Computed values

Sr3GeO (Pnma)
functional: HSE06
theoretical E_g^dir: 0.74 eV
theoretical band gap with SOC: 0.70 eV

double perovskite Ba2MnMoO6
functional: HSE06
theoretical E_g^dir: 2.38 eV

CsRbHfO3 (Cmcm)
functional: r2SCAN
theoretical E_g^dir: 4.04 eV
theoretical band gap with SOC: 4.00 eV

U3O6S2 (Amm2)
functional: HSE06
theoretical E_g^dir: 1.48 eV

α-nitrogen trifluoride
functional: HSE06
theoretical E_g^dir: 9.23 eV

AgIrO3 (P-1)
functional: HSE06
theoretical E_g^dir: 0.87 eV

Na3NpF8 (I4/mmm)
functional: r2SCAN+U
theoretical E_g^dir: 1.62 eV
theoretical band gap with SOC: 1.52 eV

Rb2Cu2HgCl6 (C2/m)
functional: HSE06
theoretical E_g^dir: 1.54 eV
theoretical band gap with SOC: 1.53 eV
theoretical smallest direct gap including spin–orbit coupling (SOC): 1.53 eV

Cs2LiAcCl6 (Fm-3m)
functional: HSE06
theoretical E_g^dir: 6.62 eV
theoretical band gap with SOC: 6.60 eV
theoretical smallest direct gap including spin–orbit coupling (SOC): 6.60 eV

SrBePF (P4/nmm)
functional: HSE06
theoretical E_g^dir: 2.02 eV
theoretical band gap with SOC: 1.99 eV

Nb3Sb2Te5 (I-43m)
functional: HSE06
theoretical E_g^dir: 1.50 eV
theoretical band gap with SOC: 1.17 eV

CuMnGaS4 (P4122)
functional: HSE06
theoretical E_g^dir: 0.96 eV